Simulation summary

trigonal Cu<sub>2</sub>BaGeS<sub>4</sub> (P3<sub>1</sub>21), (10-14) surface; r2SCAN (remark: on (10−14), next to Cu and S); DFT-r2SCAN reaction barrier for H<sub>2</sub> dissociation from the adsorbed molecular precursor: 0.73 eV; r2SCAN H<sub>2</sub>(g) dissociative chemisorption barrier: 0.635 eV; TS energy for H<sub>2</sub> bond scission calculated with the r2SCAN meta-GGA: 0.63 eV